Calculations on Pd2Au2Sn (I4/mmm, #139) with optB88-vdW yield a unit cell volume (Z = 2) of 176.1 Å³.
Calculations on Cs2AlGaS4 (C2) with MS2 yield a volume of the conventional unit cell (16 atoms) of 503.5 Å³.
Calculations on Ba2CaV2O8 (R-3m) with r²SCAN+D3(BJ) yield a unit cell volume (hexagonal axes, Z = 3) of 579.4 Å³.
With PET-OMat-S (machine-learned potential), we obtain for CoIn2TiO6 (P-6m2) a volume of the unit cell of 123.8 Å³ and a number of atoms in the cell of 10.
Calculations on KNaCdTe2 (I-4m2, #119) with r²SCAN+rVV10 yield a volume of the conventional unit cell of 330.1 Å³ and a number of formula units Z of 2.
Calculations on C18H15ClO4 (P21) with r²SCAN+rVV10 yield a unit cell volume (76 atoms) of 774.4 Å³ and a volume per atom of 10.19 Å³.
Calculations on Ti16Sn8O47Se (Cm, #8) with r²SCANh yield a cell volume of 1567 Å³ and a number of formula units Z of 2.
Calculations on InB3P4 (P-43m, #215) with PBEsol yield a cell volume V (8 atoms) of 116.8 Å³.
With r2SCAN, we obtain for VCrF6 (R-3) a unit cell volume (hexagonal axes, 24 atoms) of 285.2 Å³ and a volume per atom of 11.88 Å³.
Calculations on InGaPAs (P3m1, #156) with r2SCAN yield a cell volume of 96.94 Å³ and a number of formula units Z of 1.
With r2SCAN, we obtain for GaMo3N5 (P1, #1) a cell volume of 559.4 Å³, a number of atoms in the cell of 54 and a volume per atom of 10.36 Å³.
Calculations on TiNbAs (Pnma, #62) with r2SCAN yield a unit cell volume of 200.3 Å³ and a number of formula units Z of 4.
Calculations on rhombohedral potassium niobate (R3m, #160) with PET-OMAD-S (machine-learned potential) yield a unit cell volume (hexagonal axes, Z = 3) of 193.1 Å³.
Calculations on Ba3In2As4 (Pnnm, #58) with HSEsol yield a unit cell volume of 570.2 Å³ and a number of formula units Z of 2.
With r²SCAN+rVV10, we obtain for GaTi4VO12 (Cmm2, #35) a unit cell volume (Z = 2) of 365.4 Å³.
With r2SCAN, we obtain for NaSmF4 (P1) a volume of the unit cell of 228.2 Å³ and a number of formula units Z of 3.
Calculations on CaPt4Ge2 (P4_2/mnm, #136) with MACE-MPA-0 (machine-learned potential) yield a conventional cell volume of 246.0 Å³ and a number of atoms in the cell of 14.
Calculations on Mn2Ni4ZnSi (R-3m, #166) with PBEsol yield a unit cell volume (hexagonal axes, Z = 3) of 270.8 Å³.
With EAM (force field), we obtain for Mg3WPd12 (P4/mmm, #123) a conventional cell volume (Z = 1) of 256.7 Å³.
Calculations on NbTc4Si3 (I4/mcm, #140) with r2SCAN yield a volume of the conventional unit cell of 439.7 Å³ and a number of formula units Z of 4.
Calculations on SrSc2ZrO6 (P4/mmm, #123) with rigid-ion Morse (force field) yield a unit-cell volume (10 atoms) of 129.9 Å³.
Calculations on chromium(II) sulfide (P6_3/mmc, #194) with vdW-DF2 (remark: not the ground state) yield a volume of the unit cell (Z = 2) of 67.67 Å³.
With HSE06, we obtain for Zr3RuZn2 (P4/mmm, #123) a cell volume V of 108.0 Å³, a number of atoms in the cell of 6 and a volume per atom of 18.00 Å³.
Calculations on Cu3Mg3P4 (P-43m, #215) with SevenNet-0 (machine-learned potential) yield a unit cell volume of 176.3 Å³ and a number of formula units Z of 1.